Within HSE06, Cr replacing Si (Cr_Si) in sodium-silicon-oxygen glass (22.2 at.% Na, 22.2 at.% Si and 55.6 at.% O) (avg. over sites) (remark: this method failed its lab check; a learned potential made the glass; HSE06 spreads holes too much in silica; only 2 of 6 sites gave a value) is found to have an effective correlation energy U (charge +1) of 1.58 eV.

S replacing O (S_O) in titanium-oxygen glass (33.3 at.% Ti and 66.7 at.% O) (avg. over sites) was studied in HSE06 (remark: this method failed its lab check; a learned potential made the glass), where its effective correlation energy U (charge +1) equals -1.43 eV and its effective correlation energy U (charge 0) equals 1.74 eV.

Mo replacing Si (Mo_Si) in silicon-nitrogen-oxygen glass (36.4 at.% Si, 18.2 at.% N and 45.5 at.% O) (avg. over sites) was studied in HSE06 (remark: this method failed its lab check in oxides; a learned potential made the glass; HSE06 spreads holes too much in silica), where its effective correlation energy U (charge +1) equals 2.03 eV and its effective correlation energy U (charge 0) equals 1.96 eV.

Holes trapped by the film itself in amorphous HfAl2O5 (mean over sites) was studied in HSE06 (remark: this method failed its lab check; a learned potential made the glass), where its effective correlation energy U (charge +1) equals -0.06 eV.

Within HSE06, Bi replacing Ge (Bi_Ge) in germanium-oxygen glass (33.3 at.% Ge and 66.7 at.% O) (avg. over sites) (remark: this method failed its lab check; a learned potential made the glass) is found to have an effective correlation energy U (charge 0) of 0.73 eV.